Calculated properties

Formula & Space group & System & Theory & Remark & Result & expt. \\
\hline
GaN & - & tin atom occupying a gallium lattice site ($\mathrm{Sn_{Ga}}$) & HSE06 & further charges may be stable & donor ionization energy (+1/0) 0.03 eV & - \\
Al11O15N & P1 & C on N's site & r²SCAN with HSE06 band edges & - & (+3/+2) CTL below the CBM 5.88 eV; (+2/+1) CTL above the VBM 1.40 eV; (+2/+1) CTL below the CBM 4.55 eV; (+1/0) CTL above the VBM 1.61 eV; donor ionization energy (+1/0) 4.34 eV & - \\
ferroelectric orthorhombic HfO$_{2}$ & - & selenium atom occupying an oxygen lattice site ($\mathrm{Se_{O}}$), site 4a at 0.13 0.43 0.36 & r²SCAN with HSE06 band edges & further charges may be stable & (+4/+2) CTL below the CBM 4.80 eV; (+2/0) CTL below the CBM 4.08 eV & - \\
GaAs & - & silicon atom occupying a gallium lattice site ($\mathrm{Si_{Ga}}$) & HSE06 & further charges may be stable & donor ionization energy (+1/0) 0.00 eV & GaAs (F-43m): defect level below the conduction band = 5.84 meV, or 0.00584 eV (for Si, donor) \\
perovskite KMgF$_{3}$ & Pm$\bar{3}$m, no. 221 & sulfur atom occupying a fluorine lattice site ($\mathrm{S_{F}}$) & r²SCAN with HSE06 band edges & further charges may be stable & (+3/+2) CTL below the CBM 8.29 eV; (+2/+1) CTL above the VBM 1.70 eV; (+2/+1) CTL below the CBM 7.91 eV; (+1/0) CTL above the VBM 2.99 eV; donor ionization energy (+1/0) 6.61 eV & - \\
monoclinic CaMgSi$_{2}$O$_{6}$ & C2/c, no. 15 & aluminum atom occupying a silicon lattice site ($\mathrm{Al_{Si}}$) & r²SCAN with HSE06 band edges & - & donor ionization energy (+1/0) 6.37 eV; acceptor ionization energy (0/-1) 1.68 eV; (0/-1) CTL below the CBM 4.82 eV & - \\
rhombohedral Bi$_{3}$SbTe$_{6}$ & R$\bar{3}$m, no. 166 & iodine atom occupying a tellurium lattice site ($\mathrm{I_{Te}}$), site 3a at 0 0 0 & HSE06 & further charges may be stable & donor ionization energy (+1/0) 0.00 eV & - \\
BaCaO2 & #62 & substitutional N on the O site (N_O), on the 4c site with fractional coordinates (0.22, 0.25, 0.48) & r²SCAN with HSE06 band edges & - & (+3/+2) CTL below the CBM 3.60 eV; acceptor ionization energy (0/-1) 2.14 eV; (0/-1) CTL below the CBM 2.13 eV & - \\
Ba2MgB6O12 & R-3 & N on O's site, site 18f at 0.05 0.22 0.41 & r²SCAN with HSE06 band edges & - & donor ionization energy (+1/0) 6.85 eV; acceptor ionization energy (0/-1) 2.56 eV; (0/-1) CTL below the CBM 4.63 eV & - \\
scheelite HfGeO$_{4}$ & - & antisite germanium on the hafnium sublattice ($\mathrm{Ge_{Hf}}$) & r²SCAN with HSE06 band edges & further charges may be stable & (+4/+3) CTL below the CBM 5.46 eV; (+3/+1) CTL above the VBM 0.79 eV; (+3/+1) CTL below the CBM 5.43 eV; (+1/0) CTL above the VBM 0.91 eV; donor ionization energy (+1/0) 5.30 eV & - \\
tetragonal Ca$_{3}$Al$_{2}$O$_{6}$ & I4/mmm, no. 139 & nitrogen atom occupying an oxygen lattice site ($\mathrm{N_{O}}$), site 4e at 0 0 0.3 & r²SCAN with HSE06 band edges & - & donor ionization energy (+1/0) 4.20 eV; acceptor ionization energy (0/-1) 1.41 eV; (0/-1) CTL below the CBM 2.80 eV & - \\